Nb$_2$Si$_3$C$_5$ (#156) / r2SCAN meta-GGA / density ρ 4.598 g/cm³ / mean distance to the closest neighbouring atom 1.940 Å / lattice parameter along the a axis 3.185 Å / cell length c 13.57 Å / mean Nb-site bond distance (CN = 4) 2.079 Å
Hf$_{0.78}$W$_{0.22}$O$_{2.22}$ glass / r2SCAN+rVV10 (remark: a learned potential made the glass) / density ρ 8.28 g/cm³
tungsten boride (W$_2$B) (#70) / r2SCAN meta-GGA / density ρ 17.08 g/cm³ / formation energy ΔE$_{cp}$ relative to the most competing phases 11 meV/atom / cohesive energy (E$_{coh}$) 7.63 eV atom⁻¹ / Fermi-level density of states 0.48 per eV per atom [experimental value: W2B (γ, tetragonal, I4/mcm): density = 17.14 g/cm³]
cadmium zinc telluride (Cd$_3$ZnTe$_4$) (#121) / r2SCAN+rVV10 / density ρ 5.77 g/cm³ / formation energy ΔE$_{cp}$ relative to the most competing phases 4 meV/atom / cohesive energy (E$_{coh}$) 2.48 eV atom⁻¹